Computed values

CsPuTe2 in R-3m, No. 166 by r2SCAN+rVV10 → energy of formation -1.47 eV/atom
AgC5O3NH4S in C2, electrons by r2SCAN with spin–orbit coupling → Seebeck coefficient at 600 K (doping 1e+18 per cm³) -776 μV/K, Seebeck coefficient at 600 K (doping 1e+19 per cm³) -578 μV/K, Seebeck coefficient at 600 K (doping 1e+20 per cm³) -380 μV/K, Seebeck coefficient at 600 K (doping 1e+21 per cm³) -180 μV/K
AuSiAs in C2, No. 5, temp. 600 K by r2SCAN → lattice thermal conductivity within one 100 nm grain (a) 4.3 W/(m K), lattice thermal conductivity within one 100 nm grain (b) 6.5 W/(m K), lattice thermal conductivity within one 100 nm grain (c) 7.2 W/(m K)
Pt6AlGe in P4/mmm by r2SCAN → field gradient Vzz (Al) -0.15 ×10²¹ V/m², field gradient's asymmetry (Al) 0.00, quadrupole coupling size (Al) 0.516 MHz, highest NQR line (Al) 0.155 MHz, field gradient Vzz (Ge) 0.87 ×10²¹ V/m², field gradient's asymmetry (Ge) 0.00
Sr2NiPd3Sn4 in P-4m2, No. 115 by r2SCAN → mean Bader basin volume (Sr) 19.5 Å³, mean Bader basin volume (Ni) 18.2 Å³, mean Bader basin volume (Pd) 24.2 Å³, mean Bader basin volume (Sn) 24.4 Å³
Y3(SeO3)4F in P63, No. 173 by HSE06 → calculated band gap 6.21 eV
CaNi4Al8 in I4/mmm, No. 139 by r2SCAN (remark: metallic, and in good metals electrons carry most of the heat) → bulk over shear modulus 1.41, longitudinal sound speed 7.47 km/s, transverse sound speed 4.51 km/s, mean sound speed 4.99 km/s, Debye temperature 613 K, minimum lattice thermal conductivity 1.6 W/(m K)
Pd3CuZn4 in P4/mmm, No. 123 by r2SCAN (remark: metallic, and in good metals electrons carry most of the heat) → bulk over shear modulus 3.50, longitudinal sound speed 4.63 km/s, transverse sound speed 2.11 km/s, mean sound speed 2.38 km/s, Debye temperature 297 K, minimum lattice thermal conductivity 0.87 W/(m K)
SrMo2(PO4)3 in P-1, No. 2 by r2SCAN+U → energy above hull 0.0 meV/atom, density 3.80 g/cm³
La2Cu2O5 in Cmcm, No. 63 by r2SCAN+U+rVV10 → calculated least direct gap 1.26 eV
amorphous Si58Al33Sr9 oxynitride with 50% N by r2SCAN+rVV10 (remark: a learned potential made the glass) → harmonic heat capacity (100 K) 0.206 J/(g K), harmonic heat capacity (150 K) 0.349 J/(g K), harmonic heat capacity (200 K) 0.476 J/(g K), harmonic heat capacity (250 K) 0.583 J/(g K), harmonic heat capacity (300 K) 0.672 J/(g K), harmonic heat capacity (400 K) 0.802 J/(g K)
Sc3Hf2N4 in C2/m, spin-orbit: if heavy by the Boltzmann equation for a metal (on r2SCAN's electron-phonon coupling, with PBEsol's spin-orbit correction) → phonon-limited resistivity at 300 K in r2SCAN, with any correction for spin-orbit coupling 27.92 μΩ cm, phonon-limited resistivity at 300 K along the best direction in r2SCAN, with any correction for spin-orbit coupling 23.11 μΩ cm, ratio of the highest to the lowest resistivity by direction in r2SCAN, with any correction for spin-orbit coupling 1.97, mean free path of electrons at 300 K in r2SCAN, with any correction for spin-orbit coupling 7.9 nm, Drude lifetime of the electrons at 300 K in r2SCAN, with any correction for spin-orbit coupling 15.7 fs, resistivity at 300 K of a square wire 8 nm wide in r2SCAN, with any correction for spin-orbit coupling 42.1 μΩ cm
Pd7In2Ga2 in P-1, No. 2 by r2SCAN → mean Bader basin volume (Pd) 17.3 Å³, mean Bader basin volume (In) 16.1 Å³, mean Bader basin volume (Ga) 11.9 Å³
Pb2OClF(010) (Cmme)/LaN(100) (Fm-3m) stack by r2SCAN+rVV10 with HSE06 band edges → valence offset (film less substrate) -2.70 eV, conduction offset (film less substrate) -0.00991 eV
Rb2Al2P2O in C2/m by r2SCAN → mean Bader basin volume (Rb) 26.4 Å³, mean Bader basin volume (Al) 5.5 Å³, mean Bader basin volume (P) 37.7 Å³, mean Bader basin volume (O) 19.2 Å³
Ca3Bi3As2PS3 in Cm, No. 8 by AM05 (remark: doubtful: it includes the strain energy of another functional's geometry) → energy of formation -0.94 eV/atom
BaSr2MoN4 in Pmn21, No. 31 by r2SCAN → energy above hull 80 meV/atom, cohesive energy 4.85 eV/atom, density 4.76 g/cm³
ZnRhF6 in P-31c, No. 163 by r2SCAN → distance to the next valence band of its spin 0.00 eV
gallium arsenide (GaAs), Sn–S defect pair (Sn_Ga–S_As) by HSE06 → transition level above valence band (+2/0) 0.87 eV, transition level below conduction band (+2/0) 0.48 eV
La2CuZnAl6 in P4mm, No. 99 by r2SCAN (remark: metallic, and in good metals electrons carry most of the heat) → electronic thermal conductivity by Wiedemann Franz at 300 K 39 W/(m K), bulk over shear modulus 1.49, longitudinal sound speed 5.73 km/s, transverse sound speed 3.41 km/s, mean sound speed 3.77 km/s, Debye temperature 414 K, minimum lattice thermal conductivity 0.95 W/(m K)
TlBiS2(10-14) (R-3m)/Ga2O3(100) (C2/m) stack by r2SCAN+rVV10 with HSE06 band edges → valence offset (film less substrate) 2.93 eV, conduction offset (film less substrate) -0.843 eV
Ti4Ir2Zn3 in C2/m, No. 12 by r2SCAN → mean Bader basin volume (Ti) 10.5 Å³, mean Bader basin volume (Ir) 25.8 Å³, mean Bader basin volume (Zn) 15.3 Å³
cadmium sulfide (CdS) in P63mc, No. 186, S self-interstitial (S_i), at the allowed chemical potentials that minimize its formation energy by r2SCAN+rVV10 with HSE06 band edges → formation energy with Fermi level in mid gap 1.52 eV
BaGa2Al2 in P4/nmm, No. 129 by r2SCAN → mean interband ε2 from 800 to 2500 nm 24
C19H12ClN3O in P-1, No. 2 by r2SCAN with spin–orbit coupling → valence spin splitting 0.00 meV, valence spin splitting coefficient α 0.00 eV Å, conduction spin splitting 0.00 meV, conduction spin splitting coefficient α 0.00 eV Å
Zr3RhNiAuZn3 in P3, No. 143, neutral Au-on-Zr antisite (Au_Zr), supercell of 27 atoms by OFR2 → density of states within about 0.4 eV of the Fermi level 0.624 states/eV per atom
Pt2ZrGa in Fm-3m, No. 225 by r2SCAN → unscreened plasma energy of free electrons 5.89 eV, lowest plasmon 14.43 eV, plasmonic quality −ε1/ε2 at 633 nm 0.09, sunlight absorbed by an opaque piece 39 %, daylight through a 10 nm film 41 %, mean interband ε2 from 800 to 2500 nm 36
ScTiCo2 in Fm-3m, No. 225 by r2SCAN → energy of formation -0.34 eV/atom
BeAl2SeS3 in Pnma, No. 62 by HSE06+D3 → energy of formation -1.07 eV/atom
YCoSi in I4/mmm by r2SCAN → nearest neighbours (Co–Si) 2.39 Å, nearest neighbours (Y–Co) 2.83 Å
film of Ba2Nb5O9(001) (P4/mmm) on BeTe(110) (F-43m) by r2SCAN+rVV10 with HSE06 band edges (remark: this method failed a lab check: a barrier's change between two metals on one substrate) → electron barrier 0.330 eV, hole barrier 2.05 eV
plutonium tribromide (PuBr3) in C2/m, No. 12 by r2SCAN+rVV10 → other spins edge below the valence band top 1.09 eV, other spins edge above the conduction band bottom 1.72 eV